{"compound": "CaIr4In2Ge4", "space_group": "I-42m, tetragonal", "method": "DFT-r2SCAN", "slope of Eg versus pressure [meV/GPa]": 3.2, "calculated volumetric deformation potential of the energy gap [eV]": -0.48, "calculated hydrostatic deformation potential of the lowest direct gap (dE/d ln V) [eV]": -0.69, "bulk modulus under hydrostatic loading [GPa]": 148}
{"compound": "Ca3ZnO4", "space_group": "Cmmm, orthorhombic", "method": "DFT-r2SCAN", "slope of Eg versus pressure [meV/GPa]": 56.1, "calculated volumetric deformation potential of the energy gap [eV]": -7.10, "calculated hydrostatic deformation potential of the lowest direct gap (dE/d ln V) [eV]": -7.84, "bulk modulus under hydrostatic loading [GPa]": 127}
{"compound": "Rb2TaBr6", "space_group": "Fm-3m, cubic", "method": "r2SCAN+rVV10", "slope of Eg versus pressure [meV/GPa]": -71.4, "calculated volumetric deformation potential of the energy gap [eV]": 1.25, "calculated hydrostatic deformation potential of the lowest direct gap (dE/d ln V) [eV]": 0.39, "logarithmic volume derivative of the magnetic moment": 0.04, "bulk modulus under hydrostatic loading [GPa]": 17.5}
{"compound": "K2Ti(IO3)6", "space_group": "R-3, rhombohedral", "method": "DFT-r2SCAN", "slope of Eg versus pressure [meV/GPa]": -27.9, "calculated volumetric deformation potential of the energy gap [eV]": 0.78, "calculated hydrostatic deformation potential of the lowest direct gap (dE/d ln V) [eV]": 0.42, "bulk modulus under hydrostatic loading [GPa]": 28.1}
{"compound": "Ba5BiSbO2", "space_group": "P4/mmm", "method": "r2SCAN+rVV10", "slope of Eg versus pressure [meV/GPa]": -20.4, "calculated volumetric deformation potential of the energy gap [eV]": 0.84, "calculated hydrostatic deformation potential of the lowest direct gap (dE/d ln V) [eV]": 0.84, "bulk modulus under hydrostatic loading [GPa]": 41.1}
{"compound": "Ba4PdO6", "space_group": "R-3c, rhombohedral", "method": "DFT-r2SCAN", "slope of Eg versus pressure [meV/GPa]": -0.7, "calculated volumetric deformation potential of the energy gap [eV]": 0.06, "calculated hydrostatic deformation potential of the lowest direct gap (dE/d ln V) [eV]": 0.06, "bulk modulus under hydrostatic loading [GPa]": 84.0}
{"compound": "CoPdF6", "space_group": "R-3", "method": "r2SCAN+U", "slope of Eg versus pressure [meV/GPa]": 6.5, "calculated volumetric deformation potential of the energy gap [eV]": -0.26, "calculated hydrostatic deformation potential of the lowest direct gap (dE/d ln V) [eV]": 0.10, "logarithmic volume derivative of the magnetic moment": -0.02, "bulk modulus under hydrostatic loading [GPa]": 40.3}
{"compound": "Ba3AlS4Br", "space_group": "Pnma, orthorhombic", "method": "r2SCAN+rVV10", "slope of Eg versus pressure [meV/GPa]": 16.8, "calculated volumetric deformation potential of the energy gap [eV]": -0.75, "calculated hydrostatic deformation potential of the lowest direct gap (dE/d ln V) [eV]": -0.96, "bulk modulus under hydrostatic loading [GPa]": 44.8}
{"compound": "YBi2MnO6", "space_group": "P1, triclinic", "method": "r2SCAN+U", "slope of Eg versus pressure [meV/GPa]": -59.5, "calculated volumetric deformation potential of the energy gap [eV]": 3.69, "calculated hydrostatic deformation potential of the lowest direct gap (dE/d ln V) [eV]": 3.31, "logarithmic volume derivative of the magnetic moment": 0.10, "bulk modulus under hydrostatic loading [GPa]": 61.9}
{"compound": "SrYAgS3", "space_group": "C2/m, monoclinic", "method": "DFT-r2SCAN", "slope of Eg versus pressure [meV/GPa]": -51.2, "calculated volumetric deformation potential of the energy gap [eV]": 3.26, "calculated hydrostatic deformation potential of the lowest direct gap (dE/d ln V) [eV]": 3.19, "bulk modulus under hydrostatic loading [GPa]": 63.6}
{"compound": "iridium diselenide", "space_group": "Pnma, orthorhombic", "method": "DFT-r2SCAN", "slope of Eg versus pressure [meV/GPa]": 9.4, "calculated volumetric deformation potential of the energy gap [eV]": -1.10, "calculated hydrostatic deformation potential of the lowest direct gap (dE/d ln V) [eV]": -0.73, "bulk modulus under hydrostatic loading [GPa]": 117}
{"compound": "MgRuTeO6", "space_group": "P4_2nm, tetragonal", "method": "DFT-r2SCAN", "slope of Eg versus pressure [meV/GPa]": 0.0, "calculated volumetric deformation potential of the energy gap [eV]": 0.00, "calculated hydrostatic deformation potential of the lowest direct gap (dE/d ln V) [eV]": -0.14, "logarithmic volume derivative of the magnetic moment": 0.22, "bulk modulus under hydrostatic loading [GPa]": 195}
{"compound": "Fe3Sb2O4Br4", "space_group": "Cmce", "method": "r2SCAN+U+rVV10", "slope of Eg versus pressure [meV/GPa]": -4.7, "calculated volumetric deformation potential of the energy gap [eV]": 0.11, "calculated hydrostatic deformation potential of the lowest direct gap (dE/d ln V) [eV]": 0.08, "logarithmic volume derivative of the magnetic moment": 0.02, "bulk modulus under hydrostatic loading [GPa]": 23.3}
{"compound": "BaAg2Hg2O4", "space_group": "P4/nbm, tetragonal", "method": "DFT-r2SCAN", "slope of Eg versus pressure [meV/GPa]": -90.8, "calculated volumetric deformation potential of the energy gap [eV]": 5.12, "calculated hydrostatic deformation potential of the lowest direct gap (dE/d ln V) [eV]": 4.15, "bulk modulus under hydrostatic loading [GPa]": 56.4}
{"compound": "Sr6Sc2Al4O15", "space_group": "C2", "method": "DFT-r2SCAN", "slope of Eg versus pressure [meV/GPa]": 36.1, "calculated volumetric deformation potential of the energy gap [eV]": -4.19, "calculated hydrostatic deformation potential of the lowest direct gap (dE/d ln V) [eV]": -4.43, "bulk modulus under hydrostatic loading [GPa]": 116}
{"compound": "C15H12Br2O", "space_group": "Cc, monoclinic", "method": "r2SCAN+rVV10", "slope of Eg versus pressure [meV/GPa]": -67.3, "calculated volumetric deformation potential of the energy gap [eV]": 0.76, "calculated hydrostatic deformation potential of the lowest direct gap (dE/d ln V) [eV]": 0.55, "bulk modulus under hydrostatic loading [GPa]": 11.3}
{"compound": "BaAgSeF", "space_group": "P4/nmm, tetragonal", "method": "DFT-r2SCAN", "slope of Eg versus pressure [meV/GPa]": 51.5, "calculated volumetric deformation potential of the energy gap [eV]": -2.68, "calculated hydrostatic deformation potential of the lowest direct gap (dE/d ln V) [eV]": -2.68, "bulk modulus under hydrostatic loading [GPa]": 52.0}
{"compound": "La2AgCuO2S2", "space_group": "P-4m2, tetragonal", "method": "DFT-r2SCAN", "slope of Eg versus pressure [meV/GPa]": 43.7, "calculated volumetric deformation potential of the energy gap [eV]": -3.60, "calculated hydrostatic deformation potential of the lowest direct gap (dE/d ln V) [eV]": -3.60, "bulk modulus under hydrostatic loading [GPa]": 82.3}
{"compound": "CaLa2HfO6", "space_group": "R3", "method": "DFT-r2SCAN", "slope of Eg versus pressure [meV/GPa]": 27.1, "calculated volumetric deformation potential of the energy gap [eV]": -2.87, "calculated hydrostatic deformation potential of the lowest direct gap (dE/d ln V) [eV]": -1.56, "bulk modulus under hydrostatic loading [GPa]": 106}
{"compound": "Ca2GaSbO6", "space_group": "P2_1/c, monoclinic", "method": "DFT-r2SCAN", "slope of Eg versus pressure [meV/GPa]": 60.1, "calculated volumetric deformation potential of the energy gap [eV]": -10.5, "calculated hydrostatic deformation potential of the lowest direct gap (dE/d ln V) [eV]": -11.0, "bulk modulus under hydrostatic loading [GPa]": 175}
{"compound": "dysprosium oxysulfate", "space_group": "C2/c, monoclinic", "method": "DFT-r2SCAN", "remark": "4f levels left out", "slope of Eg versus pressure [meV/GPa]": 19.6, "calculated volumetric deformation potential of the energy gap [eV]": -2.69, "calculated hydrostatic deformation potential of the lowest direct gap (dE/d ln V) [eV]": -2.22, "bulk modulus under hydrostatic loading [GPa]": 137}
{"compound": "Bi3In5S12", "space_group": "C2/m, monoclinic", "method": "DFT-r2SCAN", "slope of Eg versus pressure [meV/GPa]": -5.4, "calculated volumetric deformation potential of the energy gap [eV]": 0.24, "calculated hydrostatic deformation potential of the lowest direct gap (dE/d ln V) [eV]": 0.67, "bulk modulus under hydrostatic loading [GPa]": 43.7}
{"compound": "In2SnSe3", "space_group": "P2_1/m, monoclinic", "method": "r2SCAN+rVV10", "slope of Eg versus pressure [meV/GPa]": -99.5, "calculated volumetric deformation potential of the energy gap [eV]": 2.50, "calculated hydrostatic deformation potential of the lowest direct gap (dE/d ln V) [eV]": 3.56, "bulk modulus under hydrostatic loading [GPa]": 25.1}
{"compound": "Sn2Nb2O7", "space_group": "C2/m, monoclinic", "method": "DFT-r2SCAN", "slope of Eg versus pressure [meV/GPa]": -151, "calculated volumetric deformation potential of the energy gap [eV]": 8.64, "calculated hydrostatic deformation potential of the lowest direct gap (dE/d ln V) [eV]": 8.02, "bulk modulus under hydrostatic loading [GPa]": 57.1}